Calculated properties

formula  symmetry  theory  shear modulus [GPa]  Young's modulus [GPa]  Poisson ratio  density [g/cm³]  hydrostatic bulk modulus [GPa]  universal anisotropy index
Cu₂Si  P6̄2m, hexagonal  r2SCAN meta-GGA  42.6  117  0.37  7.13  150  1.7